Computed values

ZrCo2Si2 (I4/mmm) by r2SCAN => mean on site force constant (Zr) 133 N/m, mean on site force constant (Co) 252 N/m, mean on site force constant (Si) 250 N/m
monoclinic CuGaTeS (Cc, No. 9), temperature: 300 by r2SCAN => lattice thermal conductivity in its best direction at 300 K by the Boltzmann equation in r2SCAN 9.13 W/(m K), mean lattice thermal conductivity with one isotope of each element at 300 K by the Boltzmann equation in r2SCAN 8.30 W/(m K), share of the heat-carrying phonons' scattering that is by four-phonon collisions at 300 K by the Boltzmann equation in r2SCAN 11.4 %, free path beyond which half of the heat is carried at 300 K by the Boltzmann equation in r2SCAN 152.4 nm, lattice thermal conductivity along a at 300 K by the Boltzmann equation in r2SCAN 8.30 W/(m K), lattice thermal conductivity along b at 300 K by the Boltzmann equation in r2SCAN 7.14 W/(m K)
Na3Ga2RhO6 (C2/m) by r2SCAN => mean electron effective mass 3.40 electron masses
PdSiS3 (C2/m) by r2SCAN+rVV10 => lowest optical phonon at the zone centre (negative if imaginary) 51.87 cm⁻¹
Pu2C3-type Y2C3, (211)-oriented surface, Y termination above Y and C by r2SCAN => work function 2.8 eV
orthorhombic V6WFe (Amm2, No. 38) by PBEsol => volume 13 Å³ per atom
monoclinic C8H5FO4 (P21/m, No. 11) by r2SCAN+rVV10 => energy above hull 186 meV/atom, cohesive energy 5.36 eV/atom, density 1.72 g/cm³
tetragonal CdIn2SiAs4 (I-42m, No. 121), temp. 300 K by r2SCAN+rVV10 => frequency below which heat is carried (50%) 32 cm-1, frequency below which heat is carried (90%) 80 cm-1
rhombohedral LaYBiAs (R3m, No. 160) by r2SCAN+rVV10 (remark: metallic, and in good metals electrons carry most of the heat) => bulk over shear modulus 1.68, longitudinal sound speed 4.09 km/s, transverse sound speed 2.36 km/s, mean sound speed 2.62 km/s, Debye temperature 251 K, minimum lattice thermal conductivity 0.51 W/(m K)
tetragonal MgCd2ZnSe4 (I-4, No. 82) by DD-RSH-CAM with spin-orbit coupling => theoretical excess of the least direct gap over the band gap by DD-RSH-CAM 0.00 eV
orthorhombic YCoO3 by GW (G₀W₀@r2SCAN) => theoretical band gap 1.6 eV
orthorhombic Na3AlAs2 (Ibam, No. 72) by HSE06 + SOC => undoped conductivity over relaxation time (900 K) 0.00038 ×10¹⁸ per Ω m s